## Mn2Te3O8 (C2/c)
DFT-HSE06 results
electronic permittivity: 3.75
refractive index: 1.94
birefringence: 0.210
reflectance below the gap: 0.102
electronic polarisability: 23.6 Å³ per formula unit

## tetragonal TiFeSbO$_6$ (P4$_2$nm)
r2SCAN+U and HSE06 results
electronic permittivity: 5.05
ionic permittivity: 20.7
refractive index: 2.25
birefringence: 0.149
reflectance below the gap: 0.148
electronic polarisability: 13.4 Å³ per formula unit

## trigonal NbAgTeO$_6$ (P$\bar{3}$1c)
DFT-HSE06 results
electronic permittivity: 4.16
refractive index: 2.04
birefringence: 0.320
reflectance below the gap: 0.117
electronic polarisability: 15.1 Å³ per formula unit

## monoclinic AgLaCa$_2$Se$_4$ (P2/m)
DFT-HSE06 results
electronic permittivity: 6.00
refractive index: 2.45
birefringence: 0.041
reflectance below the gap: 0.177
electronic polarisability: 31.1 Å³ per formula unit

## monoclinic Cr$_5$GaS$_8$ (Cm)
r2SCAN and HSE06 results
remark: has imaginary modes
electronic permittivity: 8.86
refractive index: 2.98
birefringence: 0.280
reflectance below the gap: 0.247
electronic polarisability: 44.3 Å³ per formula unit
highest polar longitudinal frequency: 397 cm-1

## orthorhombic MnSiPO (Pmc2$_1$)
DFT-HSE06 results
electronic permittivity: 10.3
refractive index: 3.21
birefringence: 0.969
reflectance below the gap: 0.276
electronic polarisability: 11.8 Å³ per formula unit

## orthorhombic CaReO$_4$Cl·2H$_2$O (Cmcm)
DFT-r2SCAN results
remark: has imaginary modes
electronic permittivity: 2.71
ionic permittivity: 3.50
refractive index: 1.65
birefringence: 0.042
reflectance below the gap: 0.060
electronic polarisability: 14.4 Å³ per formula unit

## orthorhombic Sn$_2$In$_2$CuAgS$_8$ (Imm2)
DFT-r2SCAN results
electronic permittivity: 8.22
ionic permittivity: 5.43
refractive index: 2.87
birefringence: 0.026
reflectance below the gap: 0.233
electronic polarisability: 51.3 Å³ per formula unit